DFT results

Fe2Co (No. 164)
functional: r²SCAN
cell volume V: 68.70 Å³
number of atoms in the cell: 6

ScCu4P2 (P42/mnm)
functional: GGA-PBEsol
cell volume V (Z = 2): 183.4 Å³

BaRh2Sn (No. 166)
functional: r²SCAN+SOC
cell volume V (hexagonal axes): 304.0 Å³
number of formula units Z: 3
volume per atom: 25.33 Å³

YSc2Zn2 (No. 127)
functional: r²SCAN
cell volume V: 217.4 Å³
number of formula units Z: 2

Hg2SeTe (No. 160)
functional: GGA-PBE
cell volume V (hexagonal axes): 405.0 Å³
number of formula units Z: 3

NiTeO4 (No. 113)
functional: r²SCAN+U
cell volume V: 131.3 Å³
number of atoms in the cell: 12

Au2NiIn (I-4m2)
functional: WC
cell volume V (Z = 2): 130.8 Å³
volume per atom: 16.35 Å³

C14H16CoN6O4S2 (No. 2)
functional: r²SCAN+rVV10
cell volume V (Z = 1): 442.9 Å³

S (No. 67)
functional: PET-OMat-S+D3(BJ) (machine-learned potential)
remark: doubtful: it relaxed to a cell whose proportions differ from the given one's by over 8%
cell volume V: 182.6 Å³
number of atoms in the cell: 8

CeThCN (No. 123)
functional: r²SCAN
cell volume V (4 atoms): 71.92 Å³

Cu3PS4 (No. 7)
functional: PET-OMAD-S (machine-learned potential)
cell volume V (Z = 2): 277.0 Å³

V2WSiGe5 (No. 1)
functional: r²SCAN
cell volume V: 129.1 Å³
number of formula units Z: 1
volume per atom: 14.34 Å³